We ran r2SCAN+rVV10 on amorphous (Nb2O5)0.802(GeO2)0.198 (remark: a learned potential made the glass) and found that its mean cationic coordination number ⟨CN⟩ is 5.377, its mean bond distance is 1.933 Å and its per-atom formation energy is -2.727 eV atom⁻¹.